* ZnAl2Te2Se2 (space group P1): r2SCAN+rVV10 average electron effective mass 0.27 mₑ